## Hg3Se2S (Cc), p-type carriers
r2SCAN + SOC results
remark: The undoped crystal's own electrons and holes change the coefficient by 10 μV/K or more up to 10¹⁹ per cm³ at 300 K, up to 10²⁰ at 600 K and up to 10²⁰ at 900 K, and the second set's often at heavier doping and lower temperature too. Those values, of which some even have their sign reversed, hang on the gap, and on giving electrons and holes the same relaxation time. r2SCAN can close a real gap. HSE06 gives these bands no gap
Seebeck coefficient at 600 K (doping 1e+18 per cm³): -38 μV/K
Seebeck coefficient at 600 K (doping 1e+19 per cm³): 10 μV/K
Seebeck coefficient at 600 K (doping 1e+20 per cm³): 196 μV/K
Seebeck coefficient at 600 K (doping 1e+21 per cm³): 93 μV/K

## TaCu3Te3Se (R3m), n-type conduction
r2SCAN + SOC results
remark: The undoped crystal's own electrons and holes change the coefficient by 10 μV/K or more up to 10¹⁸ per cm³ at 900 K, and the second set's often at heavier doping and lower temperature too. Those values hang on the gap, and on giving electrons and holes the same relaxation time. r2SCAN usually makes a gap too narrow. HSE06 gives these bands a gap of 1.60 eV
Seebeck coefficient at 600 K (doping 1e+18 per cm³): -696 μV/K
Seebeck coefficient at 600 K (doping 1e+19 per cm³): -498 μV/K
Seebeck coefficient at 600 K (doping 1e+20 per cm³): -301 μV/K
Seebeck coefficient at 600 K (doping 1e+21 per cm³): -114 μV/K